Q: What does r²SCAN+U give for AuCrO4 (P21/m, No. 11)?
A: The theoretical dE_g/d ln V is 0.15 eV and the theoretical derivative of the smallest direct gap with respect to ln V is 0.09 eV.